[r2SCAN+rVV10 with HSE06 band edges] TlDySe2 (space group #166), substitutional Zr impurity at the Dy site, in the growth that favours it most: formation energy with Fermi level at valence band top (charge +1) = -0.41 eV, formation energy with Fermi level at valence band top (charge 0) = 0.58 eV, formation energy with Fermi level at valence band top (charge -1) = 1.98 eV, formation energy with Fermi level at valence band top (charge -2) = 3.90 eV, formation energy with Fermi level at valence band top (charge -3) = 6.34 eV
[r2SCAN with HSE06 band edges] orthorhombic As2O5, substitutional S impurity at the O site, site 4a at 0.21 0.22 0.25, in equilibrium with the phases into which the crystal would decompose: formation energy with Fermi level at valence band top (charge +1) = 2.52 eV, formation energy with Fermi level at valence band top (charge 0) = 3.84 eV